With r2SCAN, we obtain for Hf$_2$ZrCu$_9$ [R$\bar{3}$m, #166] a Fermi-level density of states g(E$_F$) in the presence of SOC of 0.70 per eV per atom and a cohesive energy with SOC of 4.49 eV per atom.
Calculations on Au6In2Ga [P-3m1] with r2SCAN yield a Fermi-level density of states g(E$_F$) in the presence of SOC of 0.32 per eV per atom.
Calculations on Pt$_2$RhS$_6$ [C2/m, #12] with r2SCAN+rVV10 yield a Fermi-level density of states g(E$_F$) in the presence of SOC of 0.37 per eV per atom and a cohesive energy with SOC of 4.32 eV per atom.
With r2SCAN, we obtain for Ta$_4$W$_3$Ru [Pmmm, #47] a Fermi-level density of states g(E$_F$) in the presence of SOC of 0.43 per eV per atom and a cohesive energy with SOC of 7.60 eV per atom.
With r2SCAN, we obtain for Cu$_4$Au$_4$Al$_3$ [I4/mmm, #139] a Fermi-level density of states g(E$_F$) in the presence of SOC of 0.25 per eV per atom.
With r2SCAN, we obtain for Ti$_4$Mo$_3$Ir [Pmmm, #47] a Fermi-level density of states g(E$_F$) in the presence of SOC of 1.11 per eV per atom.
With r2SCAN, we obtain for FeRhPt$_{14}$ [Amm2, #38] a Fermi-level density of states g(E$_F$) in the presence of SOC of 1.25 per eV per atom and a cohesive energy with SOC of 5.17 eV per atom.
Calculations on Sr2AuIn3 [Fmmm] with r2SCAN yield a Fermi-level density of states g(E$_F$) in the presence of SOC of 0.39 per eV per atom.
With r2SCAN, we obtain for Pd4PtBi2 [C2/m] a Fermi-level density of states g(E$_F$) in the presence of SOC of 0.43 per eV per atom.
Calculations on Y$_2$IrGa$_8$ [P4/mmm, #123] with r2SCAN yield a Fermi-level density of states g(E$_F$) in the presence of SOC of 0.35 per eV per atom.
With r2SCAN, we obtain for Pu$_2$Pt$_2$In [P4/mbm, #127] a Fermi-level density of states g(E$_F$) in the presence of SOC of 1.67 per eV per atom.
With r2SCAN+rVV10, we obtain for K2Cd2PuTe4 [C2/m] a Fermi-level density of states g(E$_F$) in the presence of SOC of 0.23 per eV per atom.